Formula & Space group & System & Theory & Remark & Result \\
\hline
Ga2SSe2 & I41md & - & MACE-MPA-0 (machine-learned potential) & - & Hill shear modulus 11.17 GPa; Young's modulus E in the Hill approximation 29.33 GPa; elastic stiffness c11 60.66 GPa; elastic stiffness c12 15.12 GPa; elastic stiffness c13 9.93 GPa; elastic stiffness c33 46.31 GPa \\
B3P2Sb & Imm2 & - & PET-OMAD-S (machine-learned potential) & - & Hill shear modulus 104.0 GPa; Young's modulus E in the Hill approximation 248.9 GPa; ν_VRH 0.197; theoretical Vickers hardness (Hv, empirical model) 15.71 GPa; polycrystalline longitudinal elastic wave velocity vl 7.832 km s⁻¹; transverse elastic wave velocity in the polycrystal 4.813 km s⁻¹ \\
LuSbO4 & P2/c & - & MACE-MPA-0 (machine-learned potential) & - & Hill shear modulus 67.82 GPa; Young's modulus E in the Hill approximation 174.1 GPa; ν_VRH 0.284; polycrystalline longitudinal elastic wave velocity vl 5.364 km s⁻¹; transverse elastic wave velocity in the polycrystal 2.947 km s⁻¹; θD^el 418.3 K \\
V2MoSi & Ama2 & - & PBEsol & - & Hill shear modulus 130.1 GPa; Young's modulus E in the Hill approximation 328.8 GPa; ν_VRH 0.263; polycrystalline longitudinal elastic wave velocity vl 7.530 km s⁻¹; transverse elastic wave velocity in the polycrystal 4.269 km s⁻¹; θD^el 599.0 K \\
AlGa2As2Sb & P3m1 & - & PBEsol & - & Hill shear modulus 34.05 GPa; Young's modulus E in the Hill approximation 86.15 GPa; elastic stiffness c11 108.8 GPa; elastic stiffness c12 39.47 GPa; elastic stiffness c13 31.72 GPa; elastic stiffness c33 126.7 GPa \\
NbAu2Zn & Fm-3m & - & MACE-MPA-0 (machine-learned potential) & - & Hill shear modulus 17.98 GPa; Young's modulus E in the Hill approximation 51.74 GPa; elastic stiffness c11 154.9 GPa; elastic stiffness c12 134.8 GPa; elastic stiffness c44 26.56 GPa; ν_VRH 0.439 \\
Y3PAs2 & I4/mmm & - & PET-OMAD-S (machine-learned potential) & - & Hill shear modulus 50.43 GPa; Young's modulus E in the Hill approximation 125.8 GPa; elastic stiffness c11 146.7 GPa; elastic stiffness c12 76.49 GPa; elastic stiffness c13 25.36 GPa; elastic stiffness c33 199.5 GPa \\
ZnHg2Te3 & I-4m2 & - & PET-MAD-S 1.6 (machine-learned potential) & - & Hill shear modulus 15.58 GPa; Young's modulus E in the Hill approximation 41.59 GPa; elastic stiffness c11 65.78 GPa; elastic stiffness c12 22.34 GPa; elastic stiffness c13 36.40 GPa; elastic stiffness c33 56.49 GPa \\
LuInV2O8 & I-4m2 & - & PET-MAD-S 1.6 (machine-learned potential) & doubtful: the cell is unstable against strain in DFT & Hill shear modulus 38.44 GPa; Young's modulus E in the Hill approximation 106.4 GPa; ν_VRH 0.384; polycrystalline longitudinal elastic wave velocity vl 5.938 km s⁻¹; transverse elastic wave velocity in the polycrystal 2.582 km s⁻¹; θD^el 374.4 K \\
NbMo7 & P4/mmm & - & PET-OMat-S (machine-learned potential) & - & Hill shear modulus 102.7 GPa; Young's modulus E in the Hill approximation 269.4 GPa; elastic stiffness c11 369.0 GPa; elastic stiffness c12 199.7 GPa; elastic stiffness c13 147.2 GPa; elastic stiffness c33 419.6 GPa \\
Ta4CoNi & Cmmm & 2 + 2 superlattice & EAM (force field) & - & Hill shear modulus 50.10 GPa; Young's modulus E in the Hill approximation 136.3 GPa; ν_VRH 0.361; polycrystalline longitudinal elastic wave velocity vl 3.923 km s⁻¹; transverse elastic wave velocity in the polycrystal 1.831 km s⁻¹; θD^el 245.7 K \\
ZrTiSi3 & Cmmm & - & PET-OMat-S (machine-learned potential) & - & Hill shear modulus 69.87 GPa; Young's modulus E in the Hill approximation 173.2 GPa; ν_VRH 0.239; polycrystalline longitudinal elastic wave velocity vl 6.889 km s⁻¹; transverse elastic wave velocity in the polycrystal 4.032 km s⁻¹; θD^el 515.1 K \\
Cd3HfSe2Br6 & P21/c & - & PET-OMat-S (machine-learned potential) & - & Hill shear modulus 8.88 GPa; Young's modulus E in the Hill approximation 22.68 GPa; ν_VRH 0.277; polycrystalline longitudinal elastic wave velocity vl 2.439 km s⁻¹; transverse elastic wave velocity in the polycrystal 1.356 km s⁻¹; θD^el 140.1 K \\
Cu2Fe2Co2Sn3Ge & Pmm2 & - & PET-OMat-S (machine-learned potential) & - & Hill shear modulus 62.43 GPa; Young's modulus E in the Hill approximation 156.2 GPa; largest normal-mode wavenumber at the simulation cell's Brillouin-zone center 281.3 cm⁻¹; energy of mixing ΔE_mix (reference states: CuFeCoGe2 and CuFeCoSn2, both in space group Pmma) 19.28 meV per atom; ν_VRH 0.251; polycrystalline longitudinal elastic wave velocity vl 4.659 km s⁻¹ \\
FeCr2SnO6 & R3 & - & MACE-MPA-0 (machine-learned potential) & - & Hill shear modulus 70.31 GPa; Young's modulus E in the Hill approximation 186.6 GPa; elastic stiffness c11 287.2 GPa; elastic stiffness c12 149.8 GPa; elastic stiffness c13 129.4 GPa; elastic stiffness c33 236.2 GPa \\
AgAl7 & Fm-3m & - & EAM (force field) & - & Hill shear modulus 26.65 GPa; Young's modulus E in the Hill approximation 72.63 GPa; elastic stiffness c11 116.6 GPa; elastic stiffness c12 73.93 GPa; elastic stiffness c44 30.93 GPa; ν_VRH 0.363 \\
Pu2Ni & P-62m & - & PET-OMat-S (machine-learned potential) & not the ground state & Hill shear modulus 7.44 GPa; Young's modulus E in the Hill approximation 21.36 GPa; elastic stiffness c11 63.50 GPa; elastic stiffness c12 51.94 GPa; elastic stiffness c13 52.42 GPa; elastic stiffness c33 63.58 GPa \\
TaSi3C4 & Amm2 & - & MACE-MPA-0 (machine-learned potential) & - & Hill shear modulus 86.03 GPa; Young's modulus E in the Hill approximation 222.8 GPa; ν_VRH 0.295; polycrystalline longitudinal elastic wave velocity vl 7.261 km s⁻¹; transverse elastic wave velocity in the polycrystal 3.916 km s⁻¹; θD^el 575.1 K \\
Ti3GaC & Cmcm & - & SevenNet-l3i5 (machine-learned potential) & - & Hill shear modulus 53.86 GPa; Young's modulus E in the Hill approximation 139.7 GPa; ν_VRH 0.296; polycrystalline longitudinal elastic wave velocity vl 5.966 km s⁻¹; transverse elastic wave velocity in the polycrystal 3.209 km s⁻¹; θD^el 439.4 K \\
ZnSiSe & P3m1 & - & PET-MAD-S 1.6 (machine-learned potential) & - & Hill shear modulus 35.28 GPa; Young's modulus E in the Hill approximation 89.74 GPa; elastic stiffness c11 113.9 GPa; elastic stiffness c12 35.79 GPa; elastic stiffness c13 42.17 GPa; elastic stiffness c33 123.2 GPa \\
Zn2SnTe3Se & Cm & - & PET-MAD-S 1.6 (machine-learned potential) & - & Hill shear modulus 20.33 GPa; Young's modulus E in the Hill approximation 51.25 GPa; largest normal-mode wavenumber at the simulation cell's Brillouin-zone center 206.2 cm⁻¹; energy of mixing ΔE_mix (reference states: Zn2SnSe4 and Zn2SnTe4, both in space group P-42m) 8.734 meV per atom; ν_VRH 0.260; polycrystalline longitudinal elastic wave velocity vl 3.375 km s⁻¹ \\
ScNi4Ga & F-43m & - & SevenNet-0 (machine-learned potential) & - & Hill shear modulus 44.53 GPa; Young's modulus E in the Hill approximation 122.4 GPa; elastic stiffness c11 201.6 GPa; elastic stiffness c12 142.4 GPa; elastic stiffness c44 58.62 GPa; ν_VRH 0.374 \\
Ba2FeBiO6 & Fm-3m & - & MACE-MPA-0 (machine-learned potential) & not the ground state & Hill shear modulus 63.39 GPa; Young's modulus E in the Hill approximation 160.8 GPa; elastic stiffness c11 186.7 GPa; elastic stiffness c12 80.08 GPa; elastic stiffness c44 71.18 GPa; ν_VRH 0.268 \\
Ag8Sn & I4/mmm & - & SevenNet-l3i5 (machine-learned potential) & - & Hill shear modulus 14.19 GPa; Young's modulus E in the Hill approximation 40.28 GPa; elastic stiffness c11 103.9 GPa; elastic stiffness c12 69.55 GPa; elastic stiffness c13 75.09 GPa; elastic stiffness c33 99.87 GPa \\